When ordered Sb₂Se₀.₅S₀.₅ [P3̄m1] is calculated with r²SCAN+rVV10, the calculated density is 6.021 g/cm3, the mean NN distance is 2.839 Å, the lattice parameter a is 4.086 Å, the c-axis lattice parameter is 22.82 Å and the mean first-shell distance at the Sb site is 2.973 Å. We ran r²SCAN on CoAg₆Sn [R3̄m] and found that its calculated density is 9.84 g/cm3, its E_hull (compound itself excluded from the hull) is 158 meV atom⁻¹, its atomization energy per atom is 2.99 eV per atom and its total DOS at the Fermi energy is 0.32 per eV per atom. We ran r²SCAN+rVV10 on CaGeTe2 [R-3m] and found that its calculated density is 5.19 g/cm3, its E_hull (compound itself excluded from the hull) is 101 meV atom⁻¹ and its atomization energy per atom is 3.72 eV per atom. We ran r²SCAN+rVV10 on a-Zr₀.₇₁Y₀.₁₅Si₀.₁₄Ox (remark: a learned potential made the glass) and found that its mass density (ρ) is 5.060 g/cm3, its Young's modulus E is 129.735 GPa, its avg. CN of cations is 6.211, its bond length averaged over all bonds is 2.125 Å and its per-atom formation energy is -3.592 eV per atom. When SrCo2CuO4 [P4/mmm] is calculated with GGA-PBEsol, the calculated density is 5.324 g/cm3, the mean NN distance is 1.987 Å, the lattice parameter a is 5.362 Å, the c-axis lattice parameter is 3.612 Å, the mean nearest-neighbour (NN) distance of copper for a coordination number of 4 is 1.917 Å and the mean nearest-neighbour (NN) distance of cobalt for a coordination number of 4 is 1.896 Å. When MnPdGe [Pnma] is calculated with r²SCAN, the calculated density is 8.38 g/cm3, the E_hull (compound itself excluded from the hull) is 21 meV atom⁻¹, the atomization energy per atom is 4.12 eV per atom and the total DOS at the Fermi energy is 0.46 per eV per atom. When ordered SrZn₀.₇₅Hg₀.₂₅As [P1] is calculated with r²SCAN, the calculated density is 5.540 g/cm3, the mean NN distance is 2.761 Å, the lattice parameter a is 5.747 Å, the lattice parameter b is 8.085 Å, the c-axis lattice parameter is 8.085 Å and the mean first-shell distance at the Sr site is 3.282 Å. We ran r²SCAN+rVV10 on CaLaPd [Cmcm] and found that its calculated density is 5.07 g/cm3, its E_hull (compound itself excluded from the hull) is 20 meV atom⁻¹, its atomization energy per atom is 4.16 eV per atom and its total DOS at the Fermi energy is 0.84 per eV per atom. When ordered Ba₀.₅Sr₁.₅GeSe₄ [Pm] is calculated with r²SCAN, the calculated density is 4.734 g/cm3, the mean NN distance is 2.585 Å, the lattice parameter a is 7.081 Å, the lattice parameter b is 7.067 Å, the c-axis lattice parameter is 8.684 Å and the β (conventional cell) is 108.2 degrees. When Cr₂FeN [Cmcm] is calculated with r²SCAN, the calculated density is 6.68 g/cm3. We ran r²SCAN on CaBiReO₆ [P4̄2₁m] and found that its calculated density is 6.37 g/cm3, its E_hull (compound itself excluded from the hull) is 44 meV atom⁻¹ and its atomization energy per atom is 5.24 eV per atom. We ran r²SCAN on V₇Co₆ [R3̄m] and found that its calculated density is 7.74 g/cm3.